Simulation summary

C<sub>10</sub>H<sub>20</sub>N<sub>4</sub>O<sub>6</sub> in No. 14 by r²SCAN+rVV10 => N 2p electron count per atom (filled states) 3.6, N 2p-band center vs. VBM (occupied states) -4.69 eV
C2H7NS in Cc by r²SCAN+rVV10 => S 3p electron count per atom (filled states) 4.6, S 3p-band center vs. VBM (occupied states) -1.25 eV
Al<sub>2</sub>Co in No. 70 by DFT-r2SCAN => Co 3d electron count per atom (filled states) 8.1, E<sub>F</sub>-referenced center of mass of the occupied Co 3d partial DOS -1.78 eV, Al 3p electron count per atom (filled states) 2.1, E<sub>F</sub>-referenced center of mass of the occupied Al 3p partial DOS -4.05 eV
BPdTi in No. 63 by DFT-r2SCAN => Ti 3d electron count per atom (filled states) 2.8, E<sub>F</sub>-referenced center of mass of the occupied Ti 3d partial DOS -2.42 eV, Pd 4d electron count per atom (filled states) 9.2, E<sub>F</sub>-referenced center of mass of the occupied Pd 4d partial DOS -3.20 eV, B 2p electron count per atom (filled states) 2.6, E<sub>F</sub>-referenced center of mass of the occupied B 2p partial DOS -4.13 eV
Mg<sub>5</sub>NiY in No. 63 by DFT-r2SCAN => Y 4d electron count per atom (filled states) 2.7, E<sub>F</sub>-referenced center of mass of the occupied Y 4d partial DOS -1.74 eV, Ni 3d electron count per atom (filled states) 9.1, E<sub>F</sub>-referenced center of mass of the occupied Ni 3d partial DOS -1.67 eV
GaNi<sub>6</sub>Ta in No. 187 by DFT-r2SCAN => Ta 5d electron count per atom (filled states) 4.1, E<sub>F</sub>-referenced center of mass of the occupied Ta 5d partial DOS -3.50 eV, Ni 3d electron count per atom (filled states) 8.8, E<sub>F</sub>-referenced center of mass of the occupied Ni 3d partial DOS -2.12 eV, Ga 4s electron count per atom (filled states) 1.2, E<sub>F</sub>-referenced center of mass of the occupied Ga 4s partial DOS -7.90 eV
Ni<sub>5</sub>SrZn<sub>7</sub> in No. 44 by DFT-r2SCAN => Ni 3d electron count per atom (filled states) 9.0, E<sub>F</sub>-referenced center of mass of the occupied Ni 3d partial DOS -1.72 eV, Zn 3d electron count per atom (filled states) 10, E<sub>F</sub>-referenced center of mass of the occupied Zn 3d partial DOS -7.49 eV
Ag<sub>2</sub>PdPt<sub>3</sub>S<sub>8</sub> in No. 10 by DFT-r2SCAN => S 3p electron count per atom (filled states) 4.5, S 3p-band center vs. VBM (occupied states) -3.75 eV
Al<sub>4</sub>GeRu<sub>5</sub> in No. 123 by DFT-r2SCAN => Ge 4p electron count per atom (filled states) 2.5, E<sub>F</sub>-referenced center of mass of the occupied Ge 4p partial DOS -4.64 eV
EuCm<sub>3</sub>(PO<sub>4</sub>)<sub>4</sub> in No. 8 by DFT-r2SCAN => Eu 5d electron count per atom (filled states) 1.1, Eu 5d-band center vs. VBM (occupied states) -3.86 eV, Eu 4f electron count per atom (filled states) 6.2, Eu 4f-band center vs. VBM (occupied states) -1.16 eV, number of electrons in occupied 6d states per curium atom 1.1, ε_6d − E<sub>VBM</sub> (Cm, occupied states) -3.88 eV
AgBaS<sub>2</sub>SeY in No. 63 by r²SCAN+rVV10 => Ag 4d electron count per atom (filled states) 9.8, Ag 4d-band center vs. VBM (occupied states) -3.96 eV, Ba 5p electron count per atom (filled states) 6.0, Ba 5p-band center vs. VBM (occupied states) -12.72 eV, Y 4d electron count per atom (filled states) 1.8, Se 4p electron count per atom (filled states) 5.0
AlCu<sub>2</sub>La<sub>2</sub> in No. 127 by DFT-r2SCAN => Al 3p electron count per atom (filled states) 2.2, E<sub>F</sub>-referenced center of mass of the occupied Al 3p partial DOS -1.56 eV